Calculated properties

## LiSrMn₂F₁₁ (I4/mcm)
PBE+U results
unit cell volume (Z = 4): 828.0 Å³

## Pb₃Te₄ (R3̄m)
r2SCAN meta-GGA results
unit cell volume (hexagonal axes): 726.6 Å³
number of atoms in the cell: 21
volume per atom: 34.60 Å³

## Fe₃Br₆Cl₂ (P1)
r2SCAN meta-GGA results
unit cell volume: 311.6 Å³
number of atoms in the cell: 11

## CsRbAgBiCl₆ (F4̄3m)
GGA-PBEsol results
unit cell volume (Z = 4): 1207 Å³